1. tetragonal W4MoGe3 (space group I4/mcm): r2SCAN+SOC unit cell volume 481.5 Å³, number of atoms in the cell 32
2. tetragonal Hf4Ti2Os4Au3 (space group I4/mmm): r2SCAN volume of the conventional unit cell (26 atoms) 444.3 Å³
3. LaAsO4 (space group I41/amd): r2SCAN volume of the unit cell 359.8 Å³, number of formula units Z 4, volume per atom 14.99 Å³
4. tetragonal Pb3S2Se (space group I4/mmm): PBEsol cell volume (Z = 2) 318.8 Å³
5. delafossite AgInO2 (space group R-3m): rev-vdW-DF2 volume of the unit cell (hexagonal axes) 179.6 Å³, number of atoms in the cell 12, volume per atom 14.97 Å³
6. rock-salt InP (space group Fm-3m): r2SCAN-L unit cell volume (8 atoms) 167.1 Å³
7. cubic Si3N4: PBEsol unit cell volume 468.4 Å³, number of atoms in the cell 56, volume per atom 8.364 Å³
8. HgPbTe2 (space group P-4m2): LDA cell volume (Z = 1) 153.5 Å³
9. ZrNi2P2 (space group I4/mmm): PBEsol cell volume V (10 atoms) 127.0 Å³
10. A15 Nb3Pt (space group Pm-3n): LDA volume of the unit cell 132.4 Å³, number of atoms in the cell 8
11. delta-TaN (space group Fm-3m): r2SCAN+SOC volume of the conventional unit cell (Z = 4) 84.95 Å³
12. vacancy-ordered double perovskite Cs2TeCl6: r2SCAN unit cell volume (Z = 4) 1173 Å³, volume per atom 32.57 Å³
13. monoclinic InHf5N4 (space group C2/m): PBEsol volume of the conventional unit cell (Z = 2) 277.8 Å³
14. monoclinic Zn2Hg3SeTe4 (space group C2): PBEsol volume of the unit cell 610.5 Å³, number of formula units Z 2
15. cubic MgZrPdAg (space group F-43m): HISS+SOC cell volume (16 atoms) 290.7 Å³
16. NiSb3O6 (space group Cmmm): r2SCAN+U+rVV10 cell volume (20 atoms) 247.4 Å³
17. low-temperature orthorhombic NaCN (space group Pmmn): HSE06 volume of the unit cell (6 atoms) 97.16 Å³
18. Nb2NiAl3 (space group R-3m): HSE06 volume of the conventional unit cell (hexagonal axes) 265.2 Å³, number of formula units Z 3
19. tetragonal Al2Sn (space group I4/mmm): PBE+D3(BJ) unit cell volume 118.8 Å³, number of formula units Z 2
20. hcp Cu (space group P6_3/mmc): SevenNet-0 (machine-learned potential) unit-cell volume 23.60 Å³, number of atoms in the cell 2, volume per atom 11.80 Å³
21. orthorhombic tridymite (SiO2) (space group C2221): non-SCC DFTB (tight binding) volume of the unit cell 333.7 Å³, number of atoms in the cell 24
22. monoclinic Y6Pt3Al2Ga (space group C2): PET-OMat-S (machine-learned potential) unit-cell volume (24 atoms) 560.6 Å³, volume per atom 23.36 Å³
23. hexagonal CsK2Cd3P3 (space group P-62m): r2SCAN unit-cell volume (9 atoms) 269.8 Å³
24. orthorhombic Pd4ZnCuAl2 (space group Cmmm): r2SCAN+SOC cell volume (Z = 2) 220.7 Å³